Simulation summary

## MnFe2Pt4Ni5 (space group Pmm2, orthorhombic)
DFT (r2SCAN) results
remark: another spin order may be lower
net moment: 15.34 μB/formula unit

## CuMoO4-III (space group P-1, triclinic)
optB88-vdW results
remark: not the ground state
net moment: 0.00 μB/formula unit